When LiNi2AlO6 (C2/m) is calculated with r2SCAN, the total spin moment per formula unit is 0.00 μB. We ran PBEsol on Mn$_2$CoNiSb$_2$ (#160) (remark: another spin order may be lower) and found that its total spin moment per formula unit is 7.00 μB.